Computed values

Calculations on Os₂EuP₂ [I4/mmm, tetragonal] with DFT (r2SCAN) yield a real dielectric function ε_1(633 nm) of 3.9 and an imaginary part of the dielectric function at 633 nm of 10.

With DFT (r2SCAN), we obtain for ordered Hf₀.₅Zr₀.₅Nb₂ [F4̄3m, cubic] a real dielectric function ε_1(633 nm) of 5.2 and an imaginary part of the dielectric function at 633 nm of 34.

Calculations on In₈CoCe₂ [P4/mmm, tetragonal] with DFT (r2SCAN) yield a real dielectric function ε_1(633 nm) of -7.1 and an imaginary part of the dielectric function at 633 nm of 26.

With r2SCAN+rVV10, we obtain for Ba₅GeBr₅ [C2/m, monoclinic] a real dielectric function ε_1(633 nm) of 2.5 and an imaginary part of the dielectric function at 633 nm of 3.2.

Calculations on SnCuPtPd [I4̄m2, tetragonal] with DFT (r2SCAN) yield a real dielectric function ε_1(633 nm) of -2.7 and an imaginary part of the dielectric function at 633 nm of 12.

Calculations on B2 AlRh [Pm3̄m, cubic] with DFT (r2SCAN) yield a real dielectric function ε_1(633 nm) of 1.0 and an imaginary part of the dielectric function at 633 nm of 14.

With DFT (r2SCAN), we obtain for AgNiLaSi₂ [P4/nmm, tetragonal] a real dielectric function ε_1(633 nm) of -0.01 and an imaginary part of the dielectric function at 633 nm of 16.

With DFT (r2SCAN), we obtain for Al₄Ag₃Ba₂Ge [P4̄m2, tetragonal] a real dielectric function ε_1(633 nm) of -9.3 and an imaginary part of the dielectric function at 633 nm of 17.

Calculations on Sr2RhCu6Zn [C2/m] with DFT (r2SCAN) yield a real dielectric function ε_1(633 nm) of -5.5 and an imaginary part of the dielectric function at 633 nm of 18.

Calculations on InAuMg₃ [Pm3̄m, cubic] with DFT (r2SCAN) yield a real dielectric function ε_1(633 nm) of -22 and an imaginary part of the dielectric function at 633 nm of 14.

Calculations on Zr₅ScC₆ [C2/m, monoclinic] with DFT (r2SCAN) yield a real dielectric function ε_1(633 nm) of -1.0 and an imaginary part of the dielectric function at 633 nm of 13.

Calculations on CuPtSr₃ [P2₁/m, monoclinic] with DFT (r2SCAN) yield a real dielectric function ε_1(633 nm) of -2.0 and an imaginary part of the dielectric function at 633 nm of 10.